Simulation summary

When SrAgScS3 (space group P2_1/m) is calculated with r2SCAN, the vibrational free energy (50 K) is 32 meV/atom, the vibrational free energy (100 K) is 28 meV/atom, the vibrational free energy (200 K) is 9 meV/atom, the vibrational free energy (298 K) is -21 meV/atom, the vibrational free energy (600 K) is -155 meV/atom and the vibrational free energy (1000 K) is -392 meV/atom.

We ran r2SCAN on Hf6NiP2 (space group P-62m) and found that its elastic constant (C11) is 259 GPa, its elastic constant (C12) is 92.0 GPa, its elastic constant (C13) is 109 GPa, its elastic constant (C33) is 225 GPa and its elastic constant (C44) is 108 GPa.

When MoS3 (space group Imma) (-2% isotropic strain within the (001) plane) is calculated with GFN1-xTB (tight binding) (remark: without LO-TO splitting), the highest zone-center phonon frequency is 429 cm⁻¹.

We ran r2SCAN+rVV10 on BaCuSbTe3 (space group P2_1/m) and found that its bulk over shear modulus is 1.75, its longitudinal sound speed is 3.26 km/s, its transverse sound speed is 1.86 km/s, its mean sound speed is 2.06 km/s, its Debye temperature is 193 K and its minimum lattice thermal conductivity is 0.38 W/(m K).

We ran PBEsol on ordered SrSe0.5Te0.5 (space group P4/nmm) and found that its theoretical band gap is 1.78 eV.

When Co2Fe3P6TeO24 (space group P1) is calculated with HSE06, the sizes of the largest moments within atomic spheres (Fe) is 4.06 μB, the sizes of the largest moments within atomic spheres (Co) is 2.69 μB, the sizes of the largest moments within atomic spheres (O) is 0.14 μB and the sizes of the largest moments within atomic spheres (Te) is 0.13 μB.

When Ca2N (space group R-3m) is calculated with LDA, the formation energy is -1.01 eV per atom.

We ran r2SCAN+rVV10 with HSE06 band edges on monoclinic CuAl(11-2) on top of cubic ZnSe2(110) (remark: this method failed a lab check: a barrier's change between two metals on one substrate) and found that its electron barrier is 0.782 eV and its hole barrier is 0.871 eV.

We ran r2SCAN+rVV10 on Sn4AsTe3 (space group P4/mmm) and found that its states at the Fermi level is 0.39 per eV per atom.

We ran r2SCAN+rVV10 with HSE06 band edges on tetragonal MnF2(101)/tetragonal ZnF2(101), coincidence cell 3 and found that its valence offset (film less substrate) is 2.51 eV and its conduction offset (film less substrate) is 1.18 eV.

When Hg4C4PN7 (space group P1) is calculated with r2SCAN+rVV10, the mean electron effective mass is 0.76 electron masses.

When Ca4Cu3Ge (space group Pmm2) is calculated with r2SCAN, the bulk modulus is 42 GPa.

We ran HSE06 on a S self-interstitial in rocksalt CaS (space group Fm-3m) and found that its transition level above valence band (+1/0) is 0.38 eV and its transition level below conduction band (+1/0) is 3.04 eV.

When Pb2ZnFeO6 (space group R3) is calculated with r2SCAN+U, the elastic constant (C11) is 252 GPa, the elastic constant (C12) is 129 GPa, the elastic constant (C13) is 81.2 GPa, the elastic constant (C33) is 154 GPa, the elastic constant (C44) is 41.1 GPa and the elastic constant (C14) is 11.1 GPa.

We ran PET-OMat-S (machine-learned potential) on Nb2AlC (space group R3m) (on the lattice of Nb2GaC) and found that its lowest optical phonon at the zone centre (negative if imaginary) is 183.7 cm⁻¹.

We ran r2SCAN on stillwellite-type PrGeBO5 (space group P31) (remark: 4f levels left out) and found that its spontaneous polarisation is 4.7 μC/cm², its switching barrier upper bound is 9.2 meV/atom, its polar well depth upper bound is 9.2 meV/atom, its ideal switching field upper bound is 42.8 MV/cm and its non-polar reference's energy above the crystal is 9.2 meV/atom.